| crystal | space group | functional | result |
|---|---|---|---|
| PtTi2S6 | P-3m1, No. 164 | rev-vdW-DF2 | cell volume V 170.1 Å³; number of atoms in the cell 9 |
| GaRuY4 | C2/c, No. 15 | r2SCAN meta-GGA | cell volume V (24 atoms) 635.8 Å³; volume per atom 26.49 Å³ |